{"compound": "HgB2C8N8", "space_group": "P-3m1", "method": "MACE-MPA-0+D3(BJ) (machine-learned potential)", "volume of the conventional unit cell [Å³]": 357.8, "number of formula units Z": 1}
{"compound": "SnMn", "space_group": "P213, no. 198", "method": "HISS", "volume of the unit cell [Å³]": 173.9, "number of formula units Z": 4}